First-principles data

WC gives monoclinic Mo3Ag (space group P2/m) a density of states within about 0.2 eV of the Fermi level of 0.811 states/eV per atom and a mean Fermi velocity of 3.867 10⁵ m/s.